Calculated properties

r2SCAN+rVV10 predicts that hexagonal KVBr3 [#194] has a total spin moment of 0.00 μB per formula unit. r²SCAN predicts that tetragonal NaIn8 [#139] has a total spin moment of 0.00 μB per formula unit. r2SCAN+rVV10 gives tetragonal MgHg2ZnTe4 [#121] a total spin moment of 0.00 μB per formula unit. r2SCAN+U gives monoclinic Sr2SnMoO6 [#14] (remark: the magnetic order is undecided) a total spin moment of 2.0 μB per formula unit.